Formula & Symmetry & Method & Result \\
\hline
Pd6PtFe7 & P4/mmm & GGA-PBEsol & unit cell volume 185.7 Å³; number of formula units Z 1 \\
Zr2HfGeO8 & Cm & WC & volume of the unit cell (24 atoms) 321.4 Å³ \\
Mg4GaSn5 & P4/mmm & r²SCAN & cell volume V (Z = 1) 233.6 Å³ \\
wurtzite cadmium sulfide & - & PBE+D3 & volume of the unit cell (4 atoms) 100.2 Å³ \\
In2ScS4 & Imma & SevenNet-l3i5 (machine-learned potential) & conventional cell volume (28 atoms) 678.1 Å³ \\
β-HfB2O5 & - & rev-vdW-DF2 & unit cell volume 273.6 Å³; number of formula units Z 4 \\
ScGa5InSb7 & R3m & HSE06 & unit-cell volume (hexagonal axes) 1292 Å³; number of atoms in the cell 42 \\
Li2F & P-3m1 & SevenNet-0 (machine-learned potential) & volume of the conventional unit cell (Z = 1) 38.75 Å³ \\